Computed values

NaLa4Pd15 (space group P4/mmm) by r2SCAN -> unit cell volume (40 atoms) 720.4 Å³, volume per atom 18.01 Å³